Simulation summary

formula  symmetry  functional  remark  result
Tl2GeClBr5  No. 107  PBEsol  -  conventional cell volume 508.2 Å³; number of formula units Z 2; volume per atom 28.23 Å³
RuPtCuAl6  P4mm  PBEsol  -  conventional cell volume (9 atoms) 150.3 Å³
Li8BaZn  No. 174  PBEsol  -  conventional cell volume (Z = 1) 238.6 Å³; volume per atom 23.86 Å³
CsCl-type MgRh  -  PET-OMAD-S (machine-learned potential)  -  conventional cell volume (Z = 1) 29.25 Å³
Mn2AuSi  No. 123  PET-OMat-S (machine-learned potential)  -  conventional cell volume 53.78 Å³; number of atoms in the cell 4
Ta2AuAl  No. 123  r2SCAN  -  conventional cell volume (Z = 1) 67.25 Å³
Tl2WO4  C2/m  PBE  -  conventional cell volume (Z = 4) 609.8 Å³
delta3-molybdenum mononitride  -  PBEsol  -  conventional cell volume 157.5 Å³; number of formula units Z 8
rhombohedral antimony tritelluride  -  rev-vdW-DF2  -  conventional cell volume (hexagonal axes) 491.2 Å³; number of atoms in the cell 15
LuY2CuO6  No. 13  r2SCAN  -  conventional cell volume (Z = 2) 253.6 Å³; volume per atom 12.68 Å³
VReO6  No. 146  r²SCAN+rVV10  -  conventional cell volume (hexagonal axes) 281.5 Å³; number of formula units Z 3
BeCd2HgS4  Pmm2  WC  -  conventional cell volume 174.1 Å³; number of atoms in the cell 8; volume per atom 21.76 Å³
BaMgMnN2  No. 129  r2SCAN  -  conventional cell volume 167.3 Å³; number of formula units Z 2; volume per atom 16.73 Å³
GeSi3O8  No. 25  PBEsol  -  conventional cell volume 198.0 Å³; number of atoms in the cell 24; volume per atom 8.249 Å³
alpha-quartz SiO2  P3221  non-SCC DFTB (tight binding)  -  conventional cell volume (Z = 3) 110.5 Å³; volume per atom 12.28 Å³
Co6ZnGaGe4  No. 191  HSE12s  doubtful: the cell isn't fully relaxed  conventional cell volume (Z = 1) 192.8 Å³; volume per atom 16.07 Å³
tetragonal titanium dodecaberyllide  -  AM05  -  conventional cell volume (Z = 2) 221.0 Å³
CaRh2PdC  No. 123  r2SCAN  -  conventional cell volume 72.35 Å³; number of atoms in the cell 5
orthorhombic silver indium disulfide  -  r2SCAN  -  conventional cell volume 394.4 Å³; number of formula units Z 4
Rb2Li2ThSe4  No. 12  r²SCAN+rVV10  -  conventional cell volume (18 atoms) 506.5 Å³; volume per atom 28.14 Å³
Cs5InTe4  I222  r²SCAN+rVV10  -  conventional cell volume 1086 Å³; number of atoms in the cell 20
Fe3Ni5  No. 166  EAM (force field)  -  conventional cell volume (hexagonal axes, Z = 3) 256.0 Å³
hcp gold  -  EAM (force field)  -  conventional cell volume (2 atoms) 34.06 Å³
CrAuSe4  No. 10  PBEsol  -  conventional cell volume 127.5 Å³; number of formula units Z 1; volume per atom 21.25 Å³